| Formula | Space group | Case | Theory | Remark | Result |
|---|---|---|---|---|---|
| rhombohedral Ba2Cu3RhF12 | R-3m, rhombohedral | - | r²SCAN+U | - | Cu atomic magnetic moment μ(Cu) 0.53 Bohr magnetons |
| triclinic C24H32FeN8O4 | P-1, triclinic | - | r²SCAN+rVV10 | - | ⟨V_Bader⟩(N) 15.2 Å^3; ⟨V_Bader⟩(H) 6.6 Å^3; ⟨V_Bader⟩(Fe) 8.8 Å^3; ⟨V_Bader⟩(C) 9.3 Å^3; ⟨V_Bader⟩(O) 17.8 Å^3 |
| monoclinic PdCrBr6 | C2/m, monoclinic | - | r²SCAN+U+rVV10 | - | magnetization M 0.00 μB per atom |
| HgBeTe2 | I-42d | - | r²SCAN with spin–orbit coupling | - | thermopower of the undoped material at 600 K assuming DOS-proportional scattering 242 μV K⁻¹; thermopower of the undoped material at 900 K assuming DOS-proportional scattering 170 μV K⁻¹ |
| rhombohedral YTlTe2 | R-3m, rhombohedral | - | DFT-PBEsol | - | highest Γ-point phonon frequency of the simulation cell 175.7 cm^-1 |
| AlGe3C3N | Pm | - | DFT-PBEsol | - | volume per atom 11.6 Å³ per atom |
| rhombohedral ordered LiMg0.5Zn0.5N | R3m, rhombohedral | +3% [11-20]/[1-100] shear strain | DFT-HSE06 | - | theoretical band gap Eg 2.59 eV |
| orthorhombic La3YTe6 | Pnnm, orthorhombic | - | r²SCAN+rVV10 | - | electron effective mass for density of states calculations 0.40 m₀; electron effective density of states (Nc) at 300 K 6.5e+18 cm⁻³; energy distance from the lowest conduction band to the next 0.17 eV; hole effective mass mp* 0.41 m₀; mdh* 0.45 m₀; effective valence band density of states (300 K) 7.7e+18 cm⁻³ |
| ordered Hf0.5Zr0.5O2 | Pc, monoclinic | La–Ga defect pair (La_Zr–Ga_Hf), ordered arrangement of the alloy atoms | DFT-r2SCAN | the host may rearrange around Ga_Hf–La_Zr(0) | transition level (0/-2) above Ev 0.68 eV |
| triclinic NiW3(PO4)6 | P1, triclinic | - | r²SCAN+U shifted to the HSE06 gap | - | theoretical offset of the absorption onset above the band gap 0.07 eV; E_onset (direct absorption, α = 10/μm) 3.12 eV; direct optical absorption coefficient α at λ = 589 nm 0.68 per μm; ideal solar cell efficiency for a 0.5 μm thick absorber with direct absorption only 21.6 % |
| BaCuAl2 | R-3m | - | DFT-r2SCAN | - | Js 0.088 T; spin polarization P at the Fermi energy -6 % |
| orthorhombic Pd2RhS4 | Imma, orthorhombic | - | DFT-r2SCAN | - | Drude plasma frequency 2.52 eV; vF,rms 2.70 ×10⁵ m/s; product of electrical resistivity ρ and carrier mean free path λ 22.4 ×10⁻¹⁶ Ω m²; ħω_p,min 2.37 eV; maximum plasma energy ħω_p 2.73 eV; figure of merit ρλ along the optimal transport axis 18.7 ×10⁻¹⁶ Ω m² |
| hexagonal Y5Ir19P12 | P-62m, hexagonal | - | DFT-r2SCAN | - | closest Ir–P contact distance 2.25 angstrom; closest Y–P contact distance 2.95 angstrom |
| monoclinic Y6ScIn2 | C2/m, monoclinic | - | DFT-r2SCAN | - | magnetization M 0.00 μB per atom |
| orthorhombic BePb2S3 | Immm, orthorhombic | - | MACE-MPA-0 (machine-learned potential) | - | volume per atom 21.8 Å³ per atom |
| Nb4AsP3 | C2 | +1.5% biaxial strain in the (001) plane | DFT-r2SCAN | - | longest P bond length in the first coordination shell 2.616 angstrom; (001) out-of-plane strain -0.633 % |
| CeNiSb2 | P21/m | - | DFT-HSE06 | - | theoretical band gap Eg 0.00 eV |
| cubic K2LiInF6 | Fm-3m, cubic | - | DFT-r2SCAN | - | theoretical band gap Eg 6.54 eV |
| orthorhombic VNiB3 | Cmcm, orthorhombic | - | DFT-r2SCAN | - | magnitude of the Ni quadrupole coupling constant 14.6 MHz; highest ν_NQR(Ni) 7.88 MHz |
| Nb4B2SnGe | P-6m2 | (11-20) surface, 8.2 Å film | DFT-PBEsol | - | work function φ 3.98 eV |
| Co7Sb2O12 | C2 | - | r²SCAN+U shifted to the HSE06 gap | - | long-wavelength refractive index 2.01; ε∞ 4.02; refractive index at a wavelength of 589 nm 2.06; optical birefringence (λ → ∞) 0.038; birefringence at a wavelength of 589 nm 0.044; E_onset (direct absorption, α = 1/μm) 3.39 eV |
| Re(0001)/1L-PdSe2 | - | - | r²SCAN+rVV10 | the sheet didn't stay whole | unrelaxed W_sep 4.00 J/m²; height of the monolayer above the substrate surface 2.10 angstrom; work function Φ of the contact 5.04 eV; vacuum level shift on adding the 2D layer 0.186 eV |
| monoclinic K2CePa2Se6 | C2/m, monoclinic | - | r²SCAN+rVV10 | - | energy above hull (E_hull) 58 meV atom⁻¹; cohesive energy Ec 5.01 eV per atom; ρ 5.31 g/cm³; formation energy with SOC -1.717 eV per atom |
| infinite-layer nickelate GdNiO2 | - | - | DFT-HSE06 | - | average DOS within approximately ±0.2 eV of the Fermi level 0.077 states/eV per atom; spin polarization ratio near the Fermi energy 83.21 %; GH 71.14 GPa; VRH-averaged elastic modulus E 186.2 GPa; elastic stiffness coefficient c11 353.7 GPa; elastic stiffness coefficient c12 146.4 GPa |
| rhombohedral Sc4CuZn2Ga | R-3m, rhombohedral | - | DFT-r2SCAN | - | C_abs/V of a small sphere in water (400–700 nm) 16 μm²/μm³; C_abs/V of a small sphere in water (700–1350 nm) 7.7 μm²/μm³ |
| wollastonite (calcium metasilicate) | P-1, triclinic | Li atom occupying a Ca lattice site (Li_Ca), Wyck. 2i, x/a = 0.03, y/b = 0.25, z/c = 0.01 | r²SCAN with HSE06 band edges | further charges may be stable | FWHM at 300 K of the luminescence from electron capture by a centre of charge 0 0.76 eV |
| lacunar spinel Ti4GaS8 | - | - | LAK | doubtful: it includes the strain energy of another functional's geometry | formation enthalpy -1.46 eV per atom |
| a-Ti0.6Al0.4O1.8 | - | - | r²SCAN+rVV10 | a learned potential made the glass; this method failed its lab check; its conductivities tend to be low | kAF (T = 600 K) 1.54 W/m-K |
| tetragonal Ca3Mg2Zn | P4/mmm, tetragonal | - | DFT-r2SCAN | - | volume per atom 28.9 Å³ per atom |
| Mg3HgTe4 | I-42m | temperature: 300 | r²SCAN+rVV10 | - | largest principal value of the r2SCAN BTE lattice thermal conductivity tensor at 300 K 1.96 W/m-K; direction-averaged phonon thermal conductivity of the isotopically pure crystal at 300 K from the Boltzmann transport equation with r2SCAN 1.93 W/m-K; four-phonon contribution to the total scattering rate of heat-carrying phonons at 300 K (dispersion-corrected r2SCAN) 25 %; phonon mean free path at which the normalized cumulative κL reaches 0.5 (BTE with r2SCAN, T = 300 K) 59.5 nm; lattice thermal conductivity κa at 300 K from r2SCAN BTE calculations 1.96 W/m-K; BTE-calculated b-direction phonon thermal conductivity κph at 300 K in r2SCAN 1.96 W/m-K |
| L12 CrPt3 | Pm-3m | Re substituting for Cr, 1 in 8 | DFT-r2SCAN | - | lattice parameter a 3.902 angstrom; average bond length at the dopant site (12 nearest neighbors) 2.732 angstrom; lattice volume change on a per-atom basis 0.635 % |
| tetragonal V4MnIr5 | P4/mmm, tetragonal | - | DFT-r2SCAN | - | ⟨V_Bader⟩(V) 9.0 Å^3; ⟨V_Bader⟩(Mn) 10.1 Å^3; ⟨V_Bader⟩(Ir) 18.2 Å^3 |